DFT results

hcp Er(0001)/hexagonal AlN(0001)B, lattice match 2 by r2SCAN+rVV10 -> minimum interfacial distance 2.41 angstrom, interface dipole 0.985 eV
cubic ZrB₁₂(111)/cubic Laves phase NdMg₂(111) by r2SCAN+rVV10 -> minimum interfacial distance 2.35 angstrom
trigonal GeO₂(10-11)/bixbyite Ho₂O₃(100) by r2SCAN+rVV10 -> minimum interfacial distance 1.71 angstrom
cementite-type Cr₃C(010)/cubic PbSe(111) by r2SCAN+rVV10 -> minimum interfacial distance 2.44 angstrom
TaN(11-20) (P-62m)/cubic CaS(100) by r2SCAN+rVV10 -> minimum interfacial distance 2.69 angstrom
P42/mnm IrO2(110) on Cmcm BaZnOS(010) by r2SCAN+rVV10 -> minimum interfacial distance 2.38 angstrom, interface dipole 1.24 eV
tetragonal ZnSiAs₂(100)/cubic Si(100), lattice match 2 by r2SCAN+rVV10 -> minimum interfacial distance 2.37 angstrom
P4/mmm TiAl(101) on I-42m Zr3GeO8(101) by r2SCAN+rVV10 -> minimum interfacial distance 1.89 angstrom, interface dipole 1.17 eV
trigonal Co₂AlSi₂(0001)/anosovite-type Ta₃N₅(001) by r2SCAN+rVV10 -> minimum interfacial distance 1.78 angstrom, interface dipole 1.79 eV
I4/m Nb5Se4(110) on Fm-3m MgSe(100) by r2SCAN+rVV10 -> minimum interfacial distance 2.73 angstrom, interface dipole 0.209 eV
cubic LuMg(110)/orthorhombic V₂MoO₈(010) by r2SCAN+rVV10 -> minimum interfacial distance 2.03 angstrom, interface dipole -2.36 eV
TaN(11-20) (P-62m)/orthorhombic As₂O₅(100) by r2SCAN+rVV10 -> minimum interfacial distance 1.96 angstrom
face-centered cubic Pd(100)/cubic PbS(100) by r2SCAN+rVV10 -> minimum interfacial distance 2.33 angstrom
inverse perovskite Ti₃AlN(100)/cubic MgAl₂O₄(100) by r2SCAN+rVV10 -> minimum interfacial distance 1.87 angstrom
cubic YP(100)/β-SiB₃(010) by r2SCAN+rVV10 -> minimum interfacial distance 2.18 angstrom, interface dipole -0.24 eV
tetragonal Sn(101)/hexagonal ScAl₃C₃(0001) by r2SCAN+rVV10 -> minimum interfacial distance 2.41 angstrom, interface dipole 2.36 eV